DFT results

* Ti5In2N3 (space group R-3m), Zn substituting for In, 1 in 8: DFT (LDA) near-Fermi-level density of states (DOS, window half-width ≈ 0.4 eV) 0.519 states/eV per atom
* orthorhombic CaLa3Se4 (calcium lanthanum selenide) (space group Cmmm), I dopant on a Se site (I_Se) (next to 2 Ca and 4 La), on 1 of 16 sublattice sites: DFT (LDA) near-Fermi-level density of states (DOS, window half-width ≈ 0.4 eV) 0.472 states/eV per atom
* orthorhombic Ir-Co-Ni-Al compound IrCoNi4Al6 (space group Fmm2), Ga dopant on an Al site (Ga_Al) (next to 6 Al, 2 Co, 2 Ir and 4 Ni), on 1 of 12 sublattice sites: r²SCAN+SOC near-Fermi-level density of states (DOS, window half-width ≈ 0.4 eV) 0.473 states/eV per atom
* MgYAu4Zn2 (space group R-3m), Lu substituting for Y, 1 in 4: r²SCAN+D3(BJ)-ATM near-Fermi-level density of states (DOS, window half-width ≈ 0.4 eV) 0.343 states/eV per atom